{"formula": "tetragonal Al1 Fe2 Ti1", "sg": "P4/mmm", "xc": "r2SCAN meta-GGA", "electrons per atom (filled shells, Fe 3d)": 6.9, "band centre from the Fermi level (filled shells, Fe 3d) [eV]": -2.40, "electrons per atom (filled shells, Ti 3d)": 2.9, "band centre from the Fermi level (filled shells, Ti 3d) [eV]": -2.03, "electrons per atom (filled shells, Al 3p)": 2.5, "band centre from the Fermi level (filled shells, Al 3p) [eV]": -3.70}